According to r²SCAN, Fr2CaH4 [I4/mmm] (at 300 K) has a frequency below which heat is carried in 100 nm grains (50%) of 36 cm-1 and a frequency below which heat is carried in 100 nm grains (90%) of 170 cm-1.
According to r2SCAN+rVV10, BeMgTe2 [Pmn2_1] (for T = 300 K) has a frequency below which heat is carried in 100 nm grains (50%) of 66 cm-1 and a frequency below which heat is carried in 100 nm grains (90%) of 109 cm-1.
According to r2SCAN+rVV10, Cd3Se2S [Cc] (at 300 K) has a frequency below which heat is carried in 100 nm grains (50%) of 32 cm-1 and a frequency below which heat is carried in 100 nm grains (90%) of 92 cm-1.
According to r²SCAN, Ge2N2O [Imm2] (for T = 600 K) has a frequency below which heat is carried in 100 nm grains (50%) of 124 cm-1 and a frequency below which heat is carried in 100 nm grains (90%) of 268 cm-1.
At the r2SCAN+rVV10 level, Ba2GaGeN [P2_1/m] (for T = 300 K) shows a frequency below which heat is carried in 100 nm grains (50%) of 49 cm-1 and a frequency below which heat is carried in 100 nm grains (90%) of 110 cm-1.